DFT results

formula, space group, functional, result
AlMn, #63, PET-OMat-S (machine-learned potential), volume of the unit cell 109.8 Å³; number of atoms in the cell 8
SnSiO4, #51, PBE, unit cell volume 271.5 Å³; number of formula units Z 2
In5PAs2Sb2, #44, PBE, volume of the conventional unit cell 630.4 Å³; number of formula units Z 2
dimorphite (As4S3), #62, r2SCANh, unit cell volume 820.7 Å³; number of atoms in the cell 28
Cu2O, Pn-3m, PET-OMat-S (machine-learned potential), volume of the unit cell 78.56 Å³; number of formula units Z 2
Sn2Os3Nb2, #160, HSE06, "conventional cell volume (hexagonal axes, Z = 3) 369.3 Å³"
Ag7Pt2, I4/mmm, PET-OMat-S (machine-learned potential), unit cell volume (18 atoms) 308.4 Å³
PtSrP, #187, rMS-RPBEl, conventional cell volume (3 atoms) 67.22 Å³; volume per atom 22.41 Å³
Li3Ag2F5, #139, LDA, unit-cell volume 198.7 Å³; number of formula units Z 2
TiHfSi, #160, PBEsol, "volume of the conventional unit cell (hexagonal axes, 9 atoms) 167.2 Å³"
AgMn8La20C12Sb7, #225, r2SCAN, unit cell volume 4462 Å³; number of formula units Z 4; volume per atom 23.24 Å³
Al3Zr3C5, #194, SevenNet-l3i5 (machine-learned potential), cell volume V 271.5 Å³; number of formula units Z 2; volume per atom 12.34 Å³
L12-ordered Pd3Ni, -, PBEsol, volume of the unit cell 54.47 Å³; number of formula units Z 1; volume per atom 13.62 Å³
InMgGd, #189, r2SCAN, unit cell volume (9 atoms) 233.2 Å³; volume per atom 25.91 Å³
PbP, P-3m1, rev-vdW-DF2, volume of the conventional unit cell 97.33 Å³; number of atoms in the cell 4; volume per atom 24.33 Å³
L10 NiCu, P4/mmm, PBE, unit-cell volume 22.67 Å³; number of formula units Z 1; volume per atom 11.34 Å³